First-principles data

r2SCAN gives GdLuO$_{3}$ in #62 a ΔE$_{hull}$ of 46 meV atom⁻¹, an atomization energy per atom of 7.12 eV per atom and a density of 9.19 g cm⁻³.

r2SCAN predicts that α-zirconium monosilicide in #62 has a transport spin polarization (negative if minority spins dominate) of 0.00 %, a lowest plasma frequency ω$_{p}$ along any direction of 2.82 eV, a maximum plasma frequency over all directions of 2.88 eV, a ρλ of 31.2 10⁻¹⁶ Ω m², a resistivity × electron MFP, best axis of 30.4 10⁻¹⁶ Ω m² and a resistivity–mean free path product along the least favorable axis of 32.4 10⁻¹⁶ Ω m².

r2SCAN predicts that Sc$_{7}$BCl$_{12}$ in #146 (at 600 K) has a frequency at 50% cumulative lattice thermal conductivity of 45 cm^-1 and a frequency at 90% cumulative lattice thermal conductivity of 100 cm^-1.

r2SCAN gives Zr$_{6}$Pb$_{2}$O in #128 an EFG V$_{zz}$ (Pb) of -16.3 ×10²¹ V/m², a η$_{Q}$(Pb) of 0.53, an EFG V$_{zz}$ (O) of 2.10 ×10²¹ V/m², a η$_{Q}$(O) of 0.00, an unsigned quadrupole coupling constant (QCC) of O of 1.30 MHz and a maximum oxygen nuclear quadrupole resonance (NQR) frequency of 0.390 MHz.

r²SCAN and r²SCAN+rVV10 gives BaSrAgBi in #216 a high-frequency dielectric constant ε$_{∞}$ of 29.9, an ε$_{ion}$ of 13.3, an optical index n of 5.47, a double refraction of 0.000, an electronic zero-frequency reflectivity R(0) of 0.477 and an α$_{e}$ of 29.5 Å³ per formula unit.

r2SCAN predicts that BaAl$_{2}$GeSi in #156 has a N_5d(E$_{F}$) of Ba in states/(eV·Ba atom) of 0.11, a N_3p(E$_{F}$) of Al in states/(eV·Al atom) of 0.034, a N_4s(E$_{F}$) of Ge in states/(eV·Ge atom) of 0.008, a N_4p(E$_{F}$) of Ge in states/(eV·Ge atom) of 0.11 and a N_3p(E$_{F}$) of Si in states/(eV·Si atom) of 0.092.

r2SCAN predicts that the (10-10) surface of Sr3CrTi2O9 in P-3m1 (ending in half a plane of O over SrTiO) has a μ$_{loc}$ (topmost Cr atoms) of 1.38 Bohr magnetons.

r²SCAN with HSE06 band edges gives Si on Be's site in BeSiAsP in I212121 (remark: further charges may be stable) a (+2/+1) level relative to the valence band maximum of 1.35 eV, a (+2/+1) level's depth below the conduction band minimum of 0.18 eV, a (+1/0) level relative to the valence band maximum of 1.48 eV and a (+1/0) level's depth below the conduction band minimum of 0.05 eV.

r²SCAN+rVV10 gives RbLiPbI$_{4}$ in #11 a formation energy per atom of -1.17 eV per atom.

r2SCAN predicts that Co$_{2}$(CN$_{2}$)N in #115 has a max. atomic moment of 1.97 Bohr magnetons, a saturation magnetic polarisation J$_{s}$ of 0.00 T, an unsigned degree of spin polarisation at E$_{F}$ of 0.00 % and an energetic preference for ferromagnetism over the lowest-lying alternative ordering of -196 meV per magnetic atom.

r²SCAN+rVV10 predicts that KCdSbSe3 in P21/m has an EFG V$_{zz}$ (Sb) of -15.6 ×10²¹ V/m², a η$_{Q}$(Sb) of 0.01, an unsigned quadrupole coupling constant (QCC) of Sb of 204 MHz and a maximum antimony nuclear quadrupole resonance (NQR) frequency of 61.3 MHz.

HSE06 predicts that Y3ScO6 in R-3 (at 8 GPa) has an atomic volume of 13.4 A^3/atom.

r2SCAN gives NiRh$_{2}$Te$_{4}$ in #12 an EFG V$_{zz}$ (Ni) of -5.13 ×10²¹ V/m², a η$_{Q}$(Ni) of 0.41, an unsigned quadrupole coupling constant (QCC) of Ni of 20.1 MHz, a maximum nickel nuclear quadrupole resonance (NQR) frequency of 10.3 MHz, an EFG V$_{zz}$ (Rh) of 1.82 ×10²¹ V/m² and a η$_{Q}$(Rh) of 0.04.

OFR2 gives Fe2P-type Pt2Ge in P-62m an atomic volume of 15.3 A^3/atom.

learned potential, on a structure that it relaxed and DFT didn't predicts that a (0001)-oriented surface of ScRuSn in #189 has a ML-potential ΔE$_{ads}$(CO) on the ML-relaxed, not DFT-relaxed, structure of -3.05 eV.

r2SCAN gives MnRuAs$_{4}$ in #10 a logarithmic volume derivative of the magnetic moment of 1.96 and a B of 94.6 GPa.

PET-OMat-S (machine-learned potential) predicts that USbBi in #129 (+3.6% biaxial strain in the (001) plane) has an E$_{strain}$ of 34.20 meV atom⁻¹ and an average of the two in-plane principal stresses (tension taken as positive) of 4.874 GPa.

r²SCAN+U+rVV10 gives Ni$_{6}$GeO$_{8}$ in #225 a formation energy per atom of -1.38 eV per atom.

LDA gives MgYGaSn in #47 a calculated band gap of 0.00 eV.

r2SCAN predicts that Sc$_{6}$Ni$_{13}$Ga$_{4}$ in #229 has an unscreened free-electron (Drude) plasma energy of 2.84 eV, a lowest plasmon excitation energy of 14.20 eV, a plasmonic quality factor −ε$_{1}$/ε$_{2}$ at 633 nm of 0.32, a fraction of incident sunlight absorbed by an opaque specimen of 38 %, a visible transmittance T$_{vis}$ at a film thickness of 10 nm of 22 % and an absorptive part ε$_{2}$ of the interband dielectric function averaged from 800 to 2500 nm of 46.

r²SCAN+rVV10 predicts that Cd (0001)/Ta-terminated Ta$_{2}$AlC (0001) has a separation work of 3.16 J/m2, a min(W$_{sep}$, 2γ_metal) of 0.92 J/m2, a θ$_{c}$ of 0 ° and an interface distance d$_{int}$ of 2.44 Å.

r²SCAN+rVV10 predicts that BiMg$_{2}$Se$_{3}$F in #2 has an E$_{compound}$ − E$_{competing}$ phases of 65 meV atom⁻¹ and an atomization energy per atom of 3.72 eV per atom.

r2SCAN gives BaNb(BO$_{3}$)$_{2}$ in #148 a bulk/shear modulus ratio of 2.58, a longitudinal sound velocity of 5.73 km s⁻¹, a shear wave velocity of 2.89 km s⁻¹, an average sound velocity of 3.24 km s⁻¹, a Debye temp. of 413 K and a κ$_{ph}$,min of 1.2 W m-1 K-1.

r²SCAN+rVV10 predicts that NiSb2Te5 in P-3m1 (remark: the magnetic order is undecided) has a max. atomic moment of 0.33 Bohr magnetons, a saturation magnetic polarisation J$_{s}$ of 0.01 T, an unsigned degree of spin polarisation at E$_{F}$ of 15 % and an energetic preference for ferromagnetism over the lowest-lying alternative ordering of 0.0 meV per magnetic atom.

r²SCAN + SOC gives ZrFeP in Pnma a Zr orbital magnetic moment (spin quantization axis along b) of -0.001 Bohr magnetons and a Fe orbital magnetic moment (spin quantization axis along a) of 0.054 Bohr magnetons.

SCAN+rVV10 gives ZrRuAl$_{2}$ in #216 an electron effective mass m* of 0.28 m₀.

HSE06 predicts that antiperovskite InCo$_{3}$N has a highest spin magnetic moment among all atomic sites of 1.094 Bohr magnetons.

r²SCAN+D3(BJ) predicts that CaMgTi$_{4}$O$_{10}$ in #38 (+0.5% uniaxial strain along [001]) has an atomic volume of 13.8 A^3/atom.

PET-OMAD-S (machine-learned potential) predicts that Al$_{4}$BSb$_{5}$ in #119 has a minimum optical phonon frequency ω$_{min}$ at the Γ point (imaginary modes negative) of 48.34 cm^-1.

r²SCAN+U gives CsCuNiF5 in Imma a m*$_{DOS}$ (electrons) of 1.8 m₀, an effective density of states at the conduction band edge at 300 K of 6.1e+19 per cm³, an energy separation to the next conduction band of the same spin of 0.15 eV, an absolute energy difference between the majority- and minority-spin conduction band edges of 2.45 eV, a hole effective mass of 8.7 m₀ and an effective hole mass for density of states calculations of 5.3 m₀.

r²SCAN+U predicts that nickel(II) molybdate (NiMoO$_{4}$) in #63 has a single-axis rms displacement u$_{rms}$ (Ni, 298 K) of 0.075 Å, a single-axis rms displacement u$_{rms}$ (Mo, 298 K) of 0.070 Å and a single-axis rms displacement u$_{rms}$ (O, 298 K) of 0.091 Å.

r2SCAN predicts that Ba$_{7}$Sb$_{3}$N$_{2}$ in #139 has a formation energy per atom of -1.08 eV per atom.